[PET-OMAD-S (machine-learned potential)] rock-salt indium nitride (Fm-3m, #225): unit cell volume (8 atoms) = 100.6 Å³
[DFT (LDA)] CsRbIn2O2 (P1): unit cell volume = 146.4 Å³, number of formula units Z = 1, volume per atom = 24.40 Å³